First-principles data

According to DFT (r2SCAN), CsCl-type RuGa has a direction-averaged CLTE at 300 K of 10.82 ppm/K, a Grüneisen γ(300 K) of 2.499, an isobaric heat capacity Cp at T = 300 K of 49.34 J/(mol K) and an entropy S at T = 298.15 K of 65.60 J/(mol K).

At the PBEsol+DMFT level, the Hf₄TiN₅(110) surface (space group I4/m) (19.9 Å thick film) shows a Sommerfeld coefficient γ of 12.05 mJ/(mol K²).

According to PBEsol+DMFT, Co₂AgAl₂ (space group C2/m) has a Sommerfeld coefficient γ of 39.230 mJ/(mol K²).

At the DFT (r2SCAN) level, Ca2Pd3Ge4Si (space group P-4m2) shows a convex hull distance ΔE_hull of 87 meV/atom, an E_coh per atom of 4.24 eV atom⁻¹, a DOS at the Fermi level of 0.36 per eV per atom, an unenhanced Sommerfeld coefficient γ of 8.5 mJ/(mol K²) and a crystal density of 6.44 g/cc.

According to DFT (r2SCAN), La₈Zn₂Al (space group C2/m) has a convex hull distance ΔE_hull of 31 meV/atom, an E_coh per atom of 3.65 eV atom⁻¹, a DOS at the Fermi level of 0.95 per eV per atom, an unenhanced Sommerfeld coefficient γ of 24.6 mJ/(mol K²) and a crystal density of 6.15 g/cc.

According to r²SCAN+rVV10, KLiTe (space group P4/nmm) has a phonon entropy Sph(50 K) of 17.1 J/(mol K), a phonon entropy Sph(100 K) of 44.4 J/(mol K), a phonon entropy Sph(200 K) of 85.2 J/(mol K), a phonon entropy Sph(298 K) of 112.2 J/(mol K), a phonon entropy Sph(600 K) of 162.9 J/(mol K) and a phonon entropy Sph(1000 K) of 200.7 J/(mol K).

At the DFT (r2SCAN) level, Sc₆Co₁₆Si₇ (space group Fm3̄m) shows a convex hull distance ΔE_hull of 0.0 meV/atom, an E_coh per atom of 5.11 eV atom⁻¹, a DOS at the Fermi level of 0.67 per eV per atom, an unenhanced Sommerfeld coefficient γ of 45.8 mJ/(mol K²) and a crystal density of 6.38 g/cc.

According to DFT (r2SCAN), TiTe (space group I4₁md) has a convex hull distance ΔE_hull of 114 meV/atom, an E_coh per atom of 4.18 eV atom⁻¹, a DOS at the Fermi level of 0.16 per eV per atom, an unenhanced Sommerfeld coefficient γ of 0.74 mJ/(mol K²), a crystal density of 6.87 g/cc and a formation enthalpy with spin-orbit coupling of -0.698 eV atom⁻¹.

At the r²SCAN, harmonic level, B2 PdAl (element: Pd) shows a r2SCAN first phonon gap ω_top/ω_bottom (no gap = 1) of 1.43, a r2SCAN zero-point vibrational energy of 33.9 meV/atom, a vibrational contribution to the entropy at 298 K using the r²SCAN functional of 65.2 J/(mol K), a mean vibration frequency of palladium atoms with the r²SCAN meta-GGA of 106 cm^-1, a r²SCAN average force constant of palladium of 83 N/m and a single-axis r.m.s. atomic displacement √⟨u²⟩ of Pd at T = 0 K (r2SCAN meta-GGA) of 0.041 Å.

At the PBEsol+DMFT level, Nb₃Cu₂AuZn₆ (space group Cmmm) shows a Sommerfeld coefficient γ of 11.21 mJ/(mol K²).

According to DFT (r2SCAN), ScRu2Sn2 (space group Pmmn) has a convex hull distance ΔE_hull of 90 meV/atom, an E_coh per atom of 5.01 eV atom⁻¹, a DOS at the Fermi level of 0.57 per eV per atom, an unenhanced Sommerfeld coefficient γ of 6.75 mJ/(mol K²), a crystal density of 8.41 g/cc and a formation enthalpy with spin-orbit coupling of -0.383 eV atom⁻¹.

According to DFT (r2SCAN), ZnGa2GeN4 (space group I-42m) has a CV at 50 K of 16.0 J/(mol K), a CV at 100 K of 52.8 J/(mol K), a CV at 200 K of 105.6 J/(mol K), a CV at 298 K of 140.0 J/(mol K), a CV at 600 K of 180.0 J/(mol K) and a CV at 1000 K of 192.0 J/(mol K).

At the PBEsol+DMFT level, Pd₂AgSn (space group P4/mmm) (in the Au₂AgSn lattice) shows a Sommerfeld coefficient γ of 3.432 mJ/(mol K²).

At the DFT (r2SCAN) level, Hf₂Ir₃Al₉ (space group Cmcm) shows a convex hull distance ΔE_hull of 0.0 meV/atom, an E_coh per atom of 5.57 eV atom⁻¹, a DOS at the Fermi level of 0.09 per eV per atom, an unenhanced Sommerfeld coefficient γ of 2.9 mJ/(mol K²), a crystal density of 8.94 g/cc and a formation enthalpy with spin-orbit coupling of -0.818 eV atom⁻¹.

According to PBEsol+DMFT, the Pd₃NiSb₈(0001) surface (space group R3̄) (3.7 Å thick film) has a Sommerfeld coefficient γ of 8.93 mJ/(mol K²).

At the PBEsol+DMFT level, Fe₄Al₃Ge (space group Im3̄m) shows a Sommerfeld coefficient γ of 34.120 mJ/(mol K²).